Simulation summary

Calculations on ZrNi9Sb2 [P4/mmm] with DFT (r2SCAN) yield a Zr 4d PDOS at EF (states/eV/Zr atom) of 0.28, a Ni 3d PDOS at EF (states/eV/Ni atom) of 0.62, a Sb 5s PDOS at EF (states/eV/Sb atom) of 0.015 and a Sb 5p PDOS at EF (states/eV/Sb atom) of 0.56.

With DFT (r2SCAN), we obtain for monoclinic Ba4Ag2Au [No. 12] a Ba 5d PDOS at EF (states/eV/Ba atom) of 0.91, an Ag 4d PDOS at EF (states/eV/Ag atom) of 0.023 and an Au 5d PDOS at EF (states/eV/Au atom) of 0.030.

Calculations on monoclinic Ag2MnS3 [No. 9] with DFT (r2SCAN) yield an Ag 4d PDOS at EF (states/eV/Ag atom) of 0.16, a Mn 3d PDOS at EF (states/eV/Mn atom) of 0.49 and a S 3p PDOS at EF (states/eV/S atom) of 0.47.

With DFT (r2SCAN), we obtain for monoclinic TiV5C4 [No. 12] a Ti 3d PDOS at EF (states/eV/Ti atom) of 0.28, a V 3d PDOS at EF (states/eV/V atom) of 0.89 and a C 2p PDOS at EF (states/eV/C atom) of 0.069.

Calculations on LaAu3Si2 [C2/m] with DFT (r2SCAN) yield a La 5d PDOS at EF (states/eV/La atom) of 0.46, a La 4f PDOS at EF (states/eV/La atom) of 0.085, an Au 5d PDOS at EF (states/eV/Au atom) of 0.11 and a Si 3p PDOS at EF (states/eV/Si atom) of 0.38.

With r2SCAN+rVV10, we obtain for B2 plutonium monotelluride a Pu 6d PDOS at EF (states/eV/Pu atom) of 0.21, a Pu 5f PDOS at EF (states/eV/Pu atom) of 1.68, a Te 5s PDOS at EF (states/eV/Te atom) of 0.002 and a Te 5p PDOS at EF (states/eV/Te atom) of 0.065.

Calculations on monoclinic Ti3NiPd3 [No. 12] with DFT (r2SCAN) yield a Ti 3d PDOS at EF (states/eV/Ti atom) of 1.13, a Ni 3d PDOS at EF (states/eV/Ni atom) of 0.44 and a Pd 4d PDOS at EF (states/eV/Pd atom) of 0.20.

With DFT (r2SCAN), we obtain for hexagonal V4AgGaC2 [No. 187] a V 3d PDOS at EF (states/eV/V atom) of 0.90, an Ag 4d PDOS at EF (states/eV/Ag atom) of 0.077, a Ga 4s PDOS at EF (states/eV/Ga atom) of 0.004, a Ga 4p PDOS at EF (states/eV/Ga atom) of 0.085 and a C 2p PDOS at EF (states/eV/C atom) of 0.035.

Calculations on YPt4Zn [F-43m] with DFT (r2SCAN) yield an Y 4d PDOS at EF (states/eV/Y atom) of 0.15, a Pt 5d PDOS at EF (states/eV/Pt atom) of 0.31 and a Zn 3d PDOS at EF (states/eV/Zn atom) of 0.002.

Calculations on tetragonal LaY2Ga [No. 123] with DFT (r2SCAN) yield a La 5d PDOS at EF (states/eV/La atom) of 0.54, a La 4f PDOS at EF (states/eV/La atom) of 0.077, an Y 4d PDOS at EF (states/eV/Y atom) of 0.52, a Ga 4s PDOS at EF (states/eV/Ga atom) of 0.028 and a Ga 4p PDOS at EF (states/eV/Ga atom) of 0.30.

With DFT (r2SCAN), we obtain for monoclinic Pd6ZnIn3 [No. 11] a Pd 4d PDOS at EF (states/eV/Pd atom) of 0.24, a Zn 3d PDOS at EF (states/eV/Zn atom) of 0.007, an In 5s PDOS at EF (states/eV/In atom) of 0.071 and an In 5p PDOS at EF (states/eV/In atom) of 0.34.

With DFT (r2SCAN), we obtain for triclinic Pd13Ge2 [No. 2] a Pd 4d PDOS at EF (states/eV/Pd atom) of 0.64, a Ge 4s PDOS at EF (states/eV/Ge atom) of 0.089 and a Ge 4p PDOS at EF (states/eV/Ge atom) of 0.22.

With DFT (r2SCAN), we obtain for tetragonal La2Pd3AlSi4 [No. 115] a La 5d PDOS at EF (states/eV/La atom) of 0.52, a La 4f PDOS at EF (states/eV/La atom) of 0.089, a Pd 4d PDOS at EF (states/eV/Pd atom) of 0.18, an Al 3p PDOS at EF (states/eV/Al atom) of 0.12 and a Si 3p PDOS at EF (states/eV/Si atom) of 0.29.

With r2SCAN+rVV10, we obtain for tetragonal Sr2Bi [No. 139] a Sr 4d PDOS at EF (states/eV/Sr atom) of 0.27, a Bi 6s PDOS at EF (states/eV/Bi atom) of 0.007 and a Bi 6p PDOS at EF (states/eV/Bi atom) of 0.052.

Calculations on triclinic Cu2NiSe4 [No. 2] with DFT (r2SCAN) yield a Cu 3d PDOS at EF (states/eV/Cu atom) of 0.29, a Ni 3d PDOS at EF (states/eV/Ni atom) of 0.53 and a Se 4p PDOS at EF (states/eV/Se atom) of 0.53.

With DFT (r2SCAN), we obtain for Ba2Sr3Au4 [P21/c] a Ba 5d PDOS at EF (states/eV/Ba atom) of 0.80, a Sr 4d PDOS at EF (states/eV/Sr atom) of 0.53 and an Au 5d PDOS at EF (states/eV/Au atom) of 0.033.

With DFT (r2SCAN), we obtain for tetragonal HgIn2F2 [No. 139] a Hg 5d PDOS at EF (states/eV/Hg atom) of 0.001, an In 5s PDOS at EF (states/eV/In atom) of 0.043, an In 5p PDOS at EF (states/eV/In atom) of 0.084 and a F 2p PDOS at EF (states/eV/F atom) of 0.011.

Calculations on TiPt12Ga3 [P4/mmm] with DFT (r2SCAN) yield a Ti 3d PDOS at EF (states/eV/Ti atom) of 0.28, a Pt 5d PDOS at EF (states/eV/Pt atom) of 0.71, a Ga 4s PDOS at EF (states/eV/Ga atom) of 0.050 and a Ga 4p PDOS at EF (states/eV/Ga atom) of 0.071.

Calculations on orthorhombic V12Sn3P [No. 47] with DFT (r2SCAN) yield a V 3d PDOS at EF (states/eV/V atom) of 0.92, a Sn 5s PDOS at EF (states/eV/Sn atom) of 0.010, a Sn 5p PDOS at EF (states/eV/Sn atom) of 0.11 and a P 3p PDOS at EF (states/eV/P atom) of 0.065.

Calculations on trigonal ScTa2O6 [No. 150] with DFT (r2SCAN) yield a Sc 3d PDOS at EF (states/eV/Sc atom) of 0.39, a Ta 5d PDOS at EF (states/eV/Ta atom) of 1.09 and an O 2p PDOS at EF (states/eV/O atom) of 0.055.

Calculations on Cr2RuN [R3m] with DFT (r2SCAN) yield a Cr 3d PDOS at EF (states/eV/Cr atom) of 0.74, a Ru 4d PDOS at EF (states/eV/Ru atom) of 0.71 and a N 2p PDOS at EF (states/eV/N atom) of 0.13.

With DFT (r2SCAN), we obtain for orthorhombic Sr3Au4Ga4 [No. 71] a Sr 4d PDOS at EF (states/eV/Sr atom) of 0.51, an Au 5d PDOS at EF (states/eV/Au atom) of 0.096, a Ga 4s PDOS at EF (states/eV/Ga atom) of 0.063 and a Ga 4p PDOS at EF (states/eV/Ga atom) of 0.68.

Calculations on orthorhombic Ca4AgAuN2 [No. 38] with DFT (r2SCAN) yield a Ca 3d PDOS at EF (states/eV/Ca atom) of 0.028, an Ag 4d PDOS at EF (states/eV/Ag atom) of 0.004, an Au 5d PDOS at EF (states/eV/Au atom) of 0.005 and a N 2p PDOS at EF (states/eV/N atom) of 0.033.

Calculations on tetragonal Mg2NbPd3 [No. 123] with DFT (r2SCAN) yield a Nb 4d PDOS at EF (states/eV/Nb atom) of 1.10 and a Pd 4d PDOS at EF (states/eV/Pd atom) of 0.16.

Calculations on monoclinic Zr2CoSi2 [No. 12] with DFT (r2SCAN) yield a Zr 4d PDOS at EF (states/eV/Zr atom) of 0.52, a Co 3d PDOS at EF (states/eV/Co atom) of 0.51 and a Si 3p PDOS at EF (states/eV/Si atom) of 0.10.

With DFT (r2SCAN), we obtain for La2Au4InSi3 [P-4m2] a La 5d PDOS at EF (states/eV/La atom) of 0.52, a La 4f PDOS at EF (states/eV/La atom) of 0.096, an Au 5d PDOS at EF (states/eV/Au atom) of 0.095, an In 5s PDOS at EF (states/eV/In atom) of 0.063, an In 5p PDOS at EF (states/eV/In atom) of 0.27 and a Si 3p PDOS at EF (states/eV/Si atom) of 0.31.

With DFT (r2SCAN), we obtain for La2Pd8P [Amm2] a La 5d PDOS at EF (states/eV/La atom) of 0.28, a La 4f PDOS at EF (states/eV/La atom) of 0.045, a Pd 4d PDOS at EF (states/eV/Pd atom) of 0.28 and a P 3p PDOS at EF (states/eV/P atom) of 0.49.

Calculations on orthorhombic Cu2GeTe2S [No. 44] with DFT (r2SCAN) yield a Cu 3d PDOS at EF (states/eV/Cu atom) of 0.16, a Ge 4s PDOS at EF (states/eV/Ge atom) of 0.051, a Ge 4p PDOS at EF (states/eV/Ge atom) of 0.11, a Te 5s PDOS at EF (states/eV/Te atom) of 0.007, a Te 5p PDOS at EF (states/eV/Te atom) of 0.31 and a S 3p PDOS at EF (states/eV/S atom) of 0.12.

With DFT (r2SCAN), we obtain for HfFe3Ge2 [P63/mmc] a Hf 5d PDOS at EF (states/eV/Hf atom) of 0.55, a Fe 3d PDOS at EF (states/eV/Fe atom) of 0.71, a Ge 4s PDOS at EF (states/eV/Ge atom) of 0.027 and a Ge 4p PDOS at EF (states/eV/Ge atom) of 0.20.

Calculations on HfRh8 [I4/mmm] with DFT (r2SCAN) yield a Hf 5d PDOS at EF (states/eV/Hf atom) of 0.26 and a Rh 4d PDOS at EF (states/eV/Rh atom) of 1.14.

With DFT (r2SCAN), we obtain for orthorhombic Sc6Zn2Al [No. 71] a Sc 3d PDOS at EF (states/eV/Sc atom) of 1.07, a Zn 3d PDOS at EF (states/eV/Zn atom) of 0.019 and an Al 3p PDOS at EF (states/eV/Al atom) of 0.21.

Calculations on hexagonal Zr4C2SbSe [No. 187] with DFT (r2SCAN) yield a Zr 4d PDOS at EF (states/eV/Zr atom) of 0.45, a C 2p PDOS at EF (states/eV/C atom) of 0.079, a Sb 5s PDOS at EF (states/eV/Sb atom) of 0.015, a Sb 5p PDOS at EF (states/eV/Sb atom) of 0.86 and a Se 4p PDOS at EF (states/eV/Se atom) of 0.041.